Calculated properties

compound, space group, method, unit cell volume [Å³], number of formula units Z, volume per atom [Å³]
CdPb₂SSe₂, "P3̄m1, no. 164", HSE, 157.1, 1, 26.18